| Formula | Symmetry | System | Method | T_c (isotropic Migdal–Eliashberg) [K] |
|---|---|---|---|---|
| SrCu2Si | R-3m | - | isotropic Eliashberg theory in r2SCAN | 0.0 |
| ZrNbCN | P4/nmm | spin-orbit: if heavy | isotropic Eliashberg theory in r2SCAN | 20.4 |
| N3YZr2 | #129 | - | isotropic Eliashberg theory in PBEsol | 7.2 |
| AgRb3 | #11 | - | isotropic Eliashberg theory in PBEsol | 0.0 |